hexagonal Na₃ThCl₆F in P6₃mc by r²SCAN+rVV10 => ΔEf -2.52 eV atom⁻¹
InIrV2O8 in C2/m by DFT (r2SCAN) => D_calc 5.77 g cm⁻³, energy relative to competing phases 13 meV atom⁻¹, E_coh per atom 5.49 eV atom⁻¹
orthorhombic MgZn₂O₃ in Cmc2₁, -1% [010] uniaxial strain by SevenNet-0 (machine-learned potential) => volume 12.3 Å^3/atom
rhombohedral Li₃Cu₃V₂Se₈ in R3m by DFT (r2SCAN) => net magnetic moment μ 0.00 μB per atom